When NbTaAl in P63/mmc is calculated with r2SCAN, the volume is 17.1 Å³ per atom.
When Ba3SbAs in P2_1/c is calculated with r2SCAN+rVV10, the quadrupole coupling size (As) is 37.0 MHz and the highest NQR line (As) is 19.9 MHz.